r2SCAN+rVV10 gives ScLaSb₂ in #166 a DOS-weighted average of E − EF over occupied Sb 5s states of -8.85 eV, a 5p orbital population per Sb atom (occupied states) of 3.9 and a DOS-weighted average of E − EF over occupied Sb 5p states of -2.05 eV.
r2SCAN+rVV10 gives hexagonal GST-225 a DOS-weighted average of E − EF over occupied Sb 5p states of -4.50 eV, a 5s orbital population per Te atom (occupied states) of 1.8, a DOS-weighted average of E − EF over occupied Te 5s states of -11.79 eV, a 5p orbital population per Te atom (occupied states) of 4.1 and a DOS-weighted average of E − EF over occupied Te 5p states of -3.37 eV.
r2SCAN+rVV10 gives UCu₂Li₂Te₄ in #12 a DOS-weighted average of E − EF over occupied Te 5s states of -11.52 eV, a 5p orbital population per Te atom (occupied states) of 4.6 and a DOS-weighted average of E − EF over occupied Te 5p states of -3.10 eV.
r2SCAN+rVV10 predicts that ordered SnTe₀.₅Se₁.₅ in #31 has a DOS-weighted average of E − EF over occupied Te 5p states of -2.14 eV, a 4p orbital population per Se atom (occupied states) of 4.4 and a DOS-weighted average of E − EF over occupied Se 4p states of -2.53 eV.
r2SCAN+rVV10 gives copper indium ditelluride in #31 a DOS-weighted average of E − EF over occupied Te 5s states of -12.14 eV, a 5p orbital population per Te atom (occupied states) of 4.5 and a DOS-weighted average of E − EF over occupied Te 5p states of -3.71 eV.
r2SCAN+rVV10 gives ZrPuNa₂Te₄ in #10 a DOS-weighted average of E − EF over occupied Te 5s states of -11.45 eV, a 5p orbital population per Te atom (occupied states) of 4.6 and a DOS-weighted average of E − EF over occupied Te 5p states of -3.06 eV.
r2SCAN+rVV10 predicts that AuEuSb in #194 has a DOS-weighted average of E − EF over occupied Sb 5s states of -10.20 eV, a 5p orbital population per Sb atom (occupied states) of 3.8 and a DOS-weighted average of E − EF over occupied Sb 5p states of -3.30 eV.
r2SCAN+rVV10 gives NbVCSe2 in P3m1 a DOS-weighted average of E − EF over occupied Se 4p states of -3.33 eV.